DFT results

## B3 AlP
WC results
calculated E_gap: 1.46 eV
observed: band gap 2.45 eV (300 K)

## Ni4Co3MnO8 [R-3m]
r2SCAN meta-GGA results
largest atom-resolved magnetic moment: 4.06 μ_B
magnetisation μ_0M: 0.47 T
energy of the lowest non-ferromagnetic order relative to the ferromagnetic state: -134 meV per magnetic atom

## YAuIn [P-62m], no spin
r2SCAN meta-GGA results
calculated density: 9.74 g/cc
atomisation energy per atom: 4.18 eV atom⁻¹
density of states at the Fermi level: 0.34 per eV per atom

## cubic Br2Lu [No. 225]
PET-OMat-S (machine-learned potential) results
lowest zone-center optical phonon frequency (negative if imaginary): 85.24 1/cm

## orthorhombic BaCdOS [No. 63]
HSE06 hybrid DFT results
calculated E_gap: 2.78 eV

## orthorhombic O3PbSi [No. 62]
HSE06 hybrid DFT results
calculated lowest direct bandgap: 4.72 eV

## hexagonal CuInY [No. 189], ISPIN = 1
r2SCAN meta-GGA results
calculated density: 7.07 g/cc
atomisation energy per atom: 3.97 eV atom⁻¹
density of states at the Fermi level: 0.37 per eV per atom

## orthorhombic CoCsS2 [No. 63]
r2SCAN meta-GGA results
calculated density: 4.01 g/cc
decomposition energy ΔE_d (compound minus competing phases): 72 meV atom⁻¹
atomisation energy per atom: 3.62 eV atom⁻¹